Rh4AuZn5 in P4/mmm by r2SCAN meta-GGA → average net Bader charge per Rh atom -0.48 e, average net Bader charge per Au atom -0.53 e, average net Bader charge per Zn atom 0.49 e
quadruple perovskite LaMn3Cr4O12 by r2SCAN+U → chromium 3d occupation number per atom 4.1, centre of gravity of the occupied Cr 3d states with respect to the top of the valence band -2.40 eV, oxygen 2p occupation number per atom 5.0, centre of gravity of the occupied O 2p states with respect to the top of the valence band -3.62 eV
Mg2FePt9 in P4/mmm by r2SCAN meta-GGA → largest sphere-integrated spin magnetic moment 3.55 μ_B
ordered In0.75Ga0.25N in Cm, temp. 600 K by r2SCAN meta-GGA → phonon frequency at which cumulative κ_lat reaches 50% of the total 74 cm⁻¹, phonon frequency at which cumulative κ_lat reaches 90% of the total 157 cm⁻¹
La2ScHfP4 in P2/m by r2SCAN meta-GGA → C11 170 GPa, C12 50.1 GPa, C13 67.5 GPa, C22 171 GPa, C23 67.8 GPa, C33 170 GPa
Zn2AsPO7 in Cm by r2SCAN shifted to the HSE06 gap → n (λ = 589 nm, E at 36° to c) 1.75, refractive index n_b at 589 nm 1.77, refractive index at 589 nm in a direction 52° from the a axis 1.78
Mg5Ir2 in P63/mmc by r2SCAN meta-GGA → ΔE_f -0.3 eV per atom
cubic double perovskite Ba2ScTaO6, tungsten incorporated on the tantalum sublattice (WTa) by r2SCAN with HSE06 band edges (remark: further charges may be stable) → no. of unpaired electrons for defect charge +1 0.00, no. of unpaired electrons for defect charge 0 1, no. of unpaired electrons for defect charge -1 2, no. of unpaired electrons for defect charge -2 3
amorphous Co65Fe22Nb13 by r2SCAN meta-GGA (remark: a learned potential made the glass; some cells are partly ordered) → mass per unit volume 8.63 g/cm³
trigonal HfS2(0001) grown on orthorhombic Ag3PS4(010) by r2SCAN+rVV10 → work per unit area to separate the interface into two free surfaces 0.259 J/m^2, smallest cross-interface atomic separation 3.05 Å, interfacial dipole energy -0.440 eV
vanadium hemicarbide in Pnma by r2SCAN meta-GGA → C44 79.5 GPa, C55 154 GPa, C66 115 GPa
WSe3 in Imma by HSE06 hybrid DFT → ΔE_f 0.0 eV per atom